Simulation summary

formula & space group & theory & remark & result & observed \\
\hline
C16H12N4O2S & #2 & r2SCAN+rVV10 & - & hull distance 375 meV atom⁻¹; cohesive energy Ec 5.07 eV per atom; density 1.54 g/cm3 & - \\
Mg3HgS4 & Pmn21 & r2SCAN & - & hull distance 29 meV atom⁻¹; cohesive energy Ec 3.47 eV per atom; density 3.55 g/cm3; formation energy with SOC -1.292 eV per atom & - \\
VRh2Na3Se6 & #12 & r2SCAN & - & hull distance 28 meV atom⁻¹; cohesive energy Ec 3.75 eV per atom; density 5.37 g/cm3 & - \\
Cr2MnCuO6 & #1 & r2SCAN+U & - & hull distance 19 meV atom⁻¹; density 5.46 g/cm3 & - \\
GeSiO4 & #152 & r2SCAN & - & hull distance 41 meV atom⁻¹; cohesive energy Ec 5.70 eV per atom; density 3.50 g/cm3 & - \\
Ag2Cd3P4O14 & #2 & r2SCAN & - & hull distance 0.0 meV atom⁻¹; cohesive energy Ec 4.64 eV per atom; density 5.23 g/cm3 & - \\
MnCaRbCl5 & #15 & r2SCAN+U+rVV10 & - & hull distance 55 meV atom⁻¹; density 2.47 g/cm3 & - \\
CrTl4I6 & #128 & r2SCAN+U+rVV10 & - & hull distance 0.0 meV atom⁻¹; density 6.85 g/cm3; formation energy with SOC -0.620 eV per atom & - \\
MnRbICl2 & #11 & r2SCAN+U+rVV10 & - & hull distance 64 meV atom⁻¹; density 3.32 g/cm3; formation energy with SOC -1.617 eV per atom & - \\
PtAsP & #198 & r2SCAN & - & hull distance 17 meV atom⁻¹; cohesive energy Ec 4.65 eV per atom; density 9.90 g/cm3; formation energy with SOC -0.673 eV per atom & - \\
LaRb3Sb2Te6 & #12 & r2SCAN+rVV10 & - & hull distance 10 meV atom⁻¹; cohesive energy Ec 3.25 eV per atom; density 5.09 g/cm3; formation energy with SOC -0.967 eV per atom & - \\
Fr2Pb2S3 & I213 & r2SCAN+rVV10 & - & hull distance 50 meV atom⁻¹; density 5.31 g/cm3; formation energy with SOC -0.836 eV per atom & - \\
CeNiBr6 & P-31m & r2SCAN+U+rVV10 & - & hull distance 60 meV atom⁻¹; density 4.49 g/cm3 & - \\
scheelite-type CaMoO4 & I41/a & r2SCAN & - & hull distance 0.0 meV atom⁻¹; cohesive energy Ec 5.93 eV per atom; density 4.27 g/cm3 & density = 4.256 g/cm³ (powellite (scheelite type), 298 K, X-ray density, X-ray diffraction) \\
C3H9ClOPdS & P21/c & r2SCAN+rVV10 & - & hull distance 192 meV atom⁻¹; cohesive energy Ec 3.78 eV per atom; density 2.34 g/cm3 & - \\
MoVNaO6 & #8 & r2SCAN & - & hull distance 9 meV atom⁻¹; cohesive energy Ec 5.47 eV per atom; density 3.81 g/cm3 & - \\
PuSrTlCl6 & #163 & r2SCAN+rVV10 & - & hull distance 88 meV atom⁻¹; cohesive energy Ec 4.06 eV per atom; density 4.15 g/cm3; formation energy with SOC -2.262 eV per atom & - \\
V2AmYO8 & #119 & r2SCAN & - & hull distance 4 meV atom⁻¹; cohesive energy Ec 6.35 eV per atom; density 5.65 g/cm3; formation energy with SOC -3.163 eV per atom & - \\
Pa2PbNa2O7 & #44 & r2SCAN & - & hull distance 68 meV atom⁻¹; cohesive energy Ec 6.04 eV per atom; density 7.01 g/cm3; formation energy with SOC -2.896 eV per atom & - \\
Hg2KRb2F7 & #139 & r2SCAN & - & hull distance 28 meV atom⁻¹; cohesive energy Ec 3.06 eV per atom; density 5.29 g/cm3; formation energy with SOC -2.266 eV per atom & - \\
Bi4Se3S3 & Pmc21 & r2SCAN+rVV10 & - & hull distance 11 meV atom⁻¹; cohesive energy Ec 3.19 eV per atom; density 7.30 g/cm3; formation energy with SOC -0.323 eV per atom & - \\
SrNa2Cl4 & #63 & r2SCAN+rVV10 & - & hull distance 29 meV atom⁻¹; cohesive energy Ec 3.81 eV per atom; density 2.70 g/cm3 & - \\
VTaHfO6 & #102 & r2SCAN+U & - & hull distance 25 meV atom⁻¹; density 8.06 g/cm3; formation energy with SOC -3.244 eV per atom & - \\
La2WO6 & C2/c & r2SCAN & - & hull distance 0.0 meV atom⁻¹; cohesive energy Ec 6.93 eV per atom; density 7.00 g/cm3; formation energy with SOC -3.270 eV per atom & La2WO6 (phase not stated): formation enthalpy = -2807 kJ/mol \\
VInMgO4 & #12 & r2SCAN+U & - & hull distance 62 meV atom⁻¹; density 5.11 g/cm3 & - \\
PuMn2O6 & #58 & r2SCAN+U & - & hull distance 233 meV atom⁻¹; density 6.74 g/cm3 & - \\
Bi2CdBaK2 & #26 & r2SCAN+rVV10 & - & hull distance 0.0 meV atom⁻¹; cohesive energy Ec 2.46 eV per atom; density 5.59 g/cm3; formation energy with SOC -0.704 eV per atom & - \\
Re2O4Cl5 & P-1 & r2SCAN+rVV10 & - & hull distance 4 meV atom⁻¹; cohesive energy Ec 4.34 eV per atom; density 4.38 g/cm3; formation energy with SOC -1.240 eV per atom & - \\
RbScSe2 & P63/mmc & r2SCAN+rVV10 & - & hull distance 0.0 meV atom⁻¹; cohesive energy Ec 4.48 eV per atom; density 4.42 g/cm3 & - \\
CuSm3SiS7 & #173 & r2SCAN & 4f levels left out & hull distance 0.0 meV atom⁻¹; density 5.06 g/cm3 & density = 5.143 g/cm³ (hexagonal, calculated from X-ray cell) \\
RaAl2Cl8 & P2/c & r2SCAN+rVV10 & - & hull distance 0.0 meV atom⁻¹; cohesive energy Ec 3.96 eV per atom; density 2.80 g/cm3; formation energy with SOC -2.173 eV per atom & - \\
cobalt diphosphide & #14 & r2SCAN & - & hull distance 0.0 meV atom⁻¹; cohesive energy Ec 4.35 eV per atom; density 5.17 g/cm3 & density = 5.08 g/cm³ (monoclinic, 300 K) \\